Computed values

## Ni₂Ga₂N (P4/mmm)
r²SCAN results
volume of the unit cell (Z = 1): 60.69 Å³

## SrLaY₃Ge₃O₁₃ (P6₃)
r²SCAN results
conventional cell volume: 568.7 Å³
number of atoms in the cell: 42
volume per atom: 13.54 Å³

## C₅H₃At₂N (Fmm2)
r2SCAN+rVV10 results
volume of the unit cell (Z = 4): 722.3 Å³

## Ba₂₄Sc₂₃O₅₆(AsO₄) (Pm)
r²SCAN results
unit cell volume: 1690 Å³
number of formula units Z: 1

## MgLuZn (P-62m)
vdW-DF-cx results
volume of the unit cell: 186.1 Å³
number of atoms in the cell: 9

## MoFe3 (P63/mmc)
CHGNet 0.3.0 (machine-learned potential) results
unit cell volume: 94.08 Å³
number of atoms in the cell: 8

## Ta6FeIr (Pm-3)
PET-OMat-S (machine-learned potential) results
conventional cell volume: 135.2 Å³
number of formula units Z: 1

## LaZn (Pm-3m)
RPBE results
volume of the conventional unit cell (Z = 1): 55.66 Å³
volume per atom: 27.83 Å³

## TlNO₂ (P3₁21)
vdW-DF results
volume of the conventional unit cell (Z = 3): 224.1 Å³

## LaYO₃ (P3m1)
r²SCAN results
volume of the conventional unit cell: 75.08 Å³
number of formula units Z: 1

## PbSnO₃ (P4mm)
WC results
unit cell volume (5 atoms): 70.51 Å³

## ZrTa2Au (Ama2)
EAM (force field) results
cell volume V: 321.1 Å³
number of atoms in the cell: 16

## Na3Cr(AsO4)(CO3) (P21/m)
r2SCAN+U results
volume of the conventional unit cell: 323.2 Å³
number of formula units Z: 2

## Hf₄ZrC₄ (I4/m)
N12 results
volume of the conventional unit cell (Z = 2): 241.5 Å³

## AgRhF₆ (P-1)
r²SCAN results
volume of the unit cell: 107.7 Å³
number of atoms in the cell: 8

## Pb₄Bi₂S₅Te₂ (R-3m)
rev-vdW-DF2 results
conventional cell volume (hexagonal axes, 39 atoms): 1111 Å³
volume per atom: 28.49 Å³